Task: estimate the r2SCAN shifted to the HSE06 gap result for alpha-LiNbWO6.
Answer: long-wavelength refractive index 2.24, electronic dielectric constant 5.00, refractive index n (λ = 589 nm) 2.32, static electronic birefringence 0.056, birefringence at a wavelength of 589 nm 0.069 and Vd 21

Task: estimate the r2SCAN shifted to the HSE06 gap result for LuWO4Cl [C2/m].
Answer: long-wavelength refractive index 1.92, electronic dielectric constant 3.69, refractive index n (λ = 589 nm) 1.96, static electronic birefringence 0.088, birefringence at a wavelength of 589 nm 0.095 and Vd 36

Q: What does r2SCAN+U+rVV10 shifted to the HSE06 gap give for FeSb2F12 [P-1]?
A: The long-wavelength refractive index is 1.51, the electronic dielectric constant is 2.29, the refractive index n (λ = 589 nm) is 1.53, the static electronic birefringence is 0.007, the birefringence at a wavelength of 589 nm is 0.007 and the Vd is 53.

Task: estimate the r2SCAN shifted to the HSE06 gap result for Rb2Co3S4 [Ibam].
Answer: long-wavelength refractive index 2.26, electronic dielectric constant 5.11, refractive index n (λ = 589 nm) 2.47, static electronic birefringence 0.329, birefringence at a wavelength of 589 nm 0.523 and Vd 5.1

Q: What does r2SCAN+rVV10 shifted to the HSE06 gap give for BaAg2SiSe2S2 [Fmm2]?
A: The long-wavelength refractive index is 2.46, the electronic dielectric constant is 6.06, the refractive index n (λ = 589 nm) is 2.62, the static electronic birefringence is 0.179, the birefringence at a wavelength of 589 nm is 0.215 and the photon energy hν at the 1 per micron onset of direct absorption is 2.85 eV.

Q: What does r2SCAN shifted to the HSE06 gap give for Y3BiO3 [C2/m]?
A: The long-wavelength refractive index is 2.98, the electronic dielectric constant is 8.90, the refractive index n (λ = 589 nm) is 3.10, the static electronic birefringence is 0.716, the birefringence at a wavelength of 589 nm is 0.666 and the photon energy hν at the 1 per micron onset of direct absorption is 1.29 eV.

Q: What does r2SCAN shifted to the HSE06 gap + spin-orbit coupling give for Sr2ZnBiN [P21/m]?
A: The long-wavelength refractive index is 3.13, the electronic dielectric constant is 9.78, the refractive index n (λ = 589 nm) is 3.93, the static electronic birefringence is 0.732, the birefringence at a wavelength of 589 nm is 0.499 and the photon energy hν at the 1 per micron onset of direct absorption is 0.88 eV.

Q: What does r2SCAN+rVV10 shifted to the HSE06 gap give for InGa2Cl7 [Pna21]?
A: The long-wavelength refractive index is 1.84, the electronic dielectric constant is 3.37, the refractive index n (λ = 589 nm) is 1.88, the static electronic birefringence is 0.011, the birefringence at a wavelength of 589 nm is 0.012 and the Vd is 28.